DFT results

Formula; Space group; Case; Method; Remark; Result; measured
ZrLi; Pm-3m, no. 221; -; r2SCAN; -; volume 19 Å³ per atom; -
MnCr2O5; C2/c; -; r2SCAN+U; -; "largest atomic moment 2.56 μB; magnetisation 0.00 T; lead of parallel spins over the best other order -9 meV per magnetic atom"; -
CaMnTc2O6; Pc, no. 7; -; r2SCAN+U; -; volume 11 Å³ per atom; -
rhombohedral Sb2Te3; R-3m; sheet, 1 layer; PBE+D3(BJ); -; cleavage energy 0.5 J/m²; -
Ca2SBr2; P-3m1, no. 164; -; r2SCAN+rVV10, averaged at 300 K; -; mean hole mass 1.22 mₑ; -
B3 beryllium sulfide; -; -; r2SCAN+D4; -; calculated band gap 3.6 eV; band gap 5.5 eV
LiLuHfTe4; P2/m, no. 10; -; r2SCAN; without LO-TO splitting; top optical phonon 259 cm⁻¹; -
Na2Ag2O3; Pmma, no. 51; -; r2SCAN; -; volume 15 Å³ per atom; -
W5S6Se4; Cm, no. 8; freestanding sheet, 1L; PET-OMAD-S+D3(BJ) (machine-learned potential); -; energy of formation -0.7 eV per atom; -
Ga9As7S2Cl2; Cmc2_1, no. 36; -; HSE06; -; calculated least direct gap 1.68 eV; -
Ni3GeSb; P-6m2, no. 187; -; r2SCAN, for the best-conducting or the mean polarisation; above a zero of ε1 at 2.30 eV that is too damped to count; energy of the lowest plasmon for the best-conducting or the mean polarisation 19.39 eV; -
CaSn2Bi; P4/mmm; -; PBE; -; volume 29 Å³ per atom; -
BaTaS3; P6_3/mmc, no. 194; -; r2SCAN; -; "least plasma energy over polarisations 1.60 eV; share of sunlight that a flat surface absorbs 70 %; plasmonic quality −ε1/ε2 at 633 nm 0.00; reflectance at 633 nm 25 %; transmittance of daylight through a film 10 nm thick 57 %"; -
KF5; I4/mmm, no. 139; temperature: 300; self-consistent phonons (a learned potential corrected by PBEsol, on DFT's structure as the potential relaxed it when warm); -; "lowest static frequency in the superlattice at 300 K by SCPH in a potential corrected to PBEsol -70 cm⁻¹; static frequency of the softest mode that doubles the cell at 300 K by SCPH in a potential corrected to PBEsol -70 cm⁻¹; static frequency of the lowest optical mode at Γ at 300 K by SCPH in a potential corrected to PBEsol -43 cm⁻¹; static frequency of the lowest optical mode at Γ, if it's polar, at 300 K by SCPH in a potential corrected to PBEsol -43 cm⁻¹; anharmonicity σ at 300 K by SCPH as relaxed by a learned potential corrected to PBEsol 0.50"; -
RbCr2F6; I-4m2, no. 119; -; r2SCAN+U; -; density 3.80 g/cm³; -
La2Rh3Cd; R-3m, no. 166; -; the learned potential PET-MAD, at its own relaxed structure and not DFT's; -; "volume in a learned potential, at its own relaxed structure 20.06 Å³ per atom; formation energy in a learned potential, at its own relaxed structures -0.624 eV per atom; energy above rivals in a learned potential, at its own relaxed structures 81 meV per atom"; -